DFT results

At the r²SCAN + spin-orbit coupling level, HfCo3Al2 in P-3m1 shows a magnetic anisotropy energy of 0.030 meV per magnetic atom.